Computed values

crystal & symmetry & system & theory & remark & result & measured \\
\hline
orthorhombic ZnGeN2 & Pna21 & +1.5% shear strain between [001] and [010] & PBE+D3(BJ) & - & harmonic average of the effective mass of holes over crystal directions 0.462 m₀; ΔE vs. the undeformed cell 0.612 meV per atom; τ 1.201 GPa & - \\
AlGaP$_2$ & P$\bar{4}$m2 & (001)-plane biaxial strain: -2% & LDA+SOC & - & harmonic average of the effective mass of holes over crystal directions 0.316 m₀ & - \\
2H-WSSe & P63mc & sheet, 2 layers & rev-vdW-DF2 & - & harmonic average of the effective mass of holes over crystal directions 1.269 m₀ & - \\
wurtzite ZnO & P6$_3$mc & (0001)-plane biaxial strain: +2% & DFT (PBE) & - & harmonic average of the effective mass of holes over crystal directions 0.387 m₀; ΔE vs. the undeformed cell 6.413 meV per atom; avg. in-plane stress (+ = tension) 4.035 GPa & unstrained ZnO (P63mc): hole mass 0.59 m_e (overall value) \\
Al$_2$AgCuS$_4$ & I$\bar{4}$ & - & DFT (PBEsol) & - & harmonic average of the effective mass of holes over crystal directions 0.753 m₀; isotropic shear modulus μ (Hill approximation) 27.72 GPa; Young's modulus E in the Hill approximation 74.80 GPa; maximum phonon frequency at Γ (simulation cell) 446.8 cm-1; mixing enthalpy with respect to I$\bar{4}$2d CuAlS$_2$ and I$\bar{4}$2d AgAlS$_2$ 10.36 meV per atom; Poisson's ratio (Voigt–Reuss–Hill average) 0.349 & - \\
KLaZr2O6 & Amm2 & - & r2SCAN meta-GGA & - & harmonic average of the effective mass of holes over crystal directions 1.424 m₀ & - \\
Al$_4$ZnMgO$_8$ & F$\bar{4}$3m & - & DFT (PBE) & doubtful & harmonic average of the effective mass of holes over crystal directions 1.081 m₀ & - \\
aluminum chloride & C2/m & -2.4% biaxial strain in the (001) plane & PBE+D3 & - & harmonic average of the effective mass of holes over crystal directions 1.548 m₀; ΔE vs. the undeformed cell 8.587 meV per atom; avg. in-plane stress (+ = tension) -2.663 GPa & - \\